With r2SCAN0, we obtain for K2NiF4-type K2MgF4 a unit-cell volume (Z = 2) of 202.4 Å³.

With MACE-MPA-0 (machine-learned potential), we obtain for CaCO3 (calcium carbonate) [Ama2] a cell volume (20 atoms) of 256.9 Å³.

Calculations on YP (yttrium phosphide) [P-6m2] with r2SCAN+rVV10 yield a unit cell volume of 46.86 Å³ and a number of formula units Z of 1.

Calculations on In3Ga2Te3Se2 [C2/m] with MACE-MPA-0 (machine-learned potential) yield a unit cell volume of 544.0 Å³ and a number of atoms in the cell of 20.